Calculations on Y2Sc2Te3Se2S2 [P2/m] with derived from AMSET without the carriers' screening of phonons (r2SCAN's bands fitted to HSE06's, with spin-orbit coupling), and from the phonons' Boltzmann equation (r2SCAN) yield a maximum p-type thermoelectric figure of merit at 600 K (κL scaled from 300 K) of 0.18.
Calculations on discandium trisulfide [Fddd] with derived from AMSET without the carriers' screening of phonons (r2SCAN's bands fitted to HSE06's, with spin-orbit coupling), and from the phonons' Boltzmann equation (r2SCAN) yield a maximum p-type thermoelectric figure of merit at 600 K (κL scaled from 300 K) of 0.14.